Computed values

N12 run on In6SeS (P2/m) (remark: doubtful: it includes the strain energy of another functional's geometry) finished: In3Se–In3S mixing energy (R-3m endmembers as reference) = 5.548 meV/atom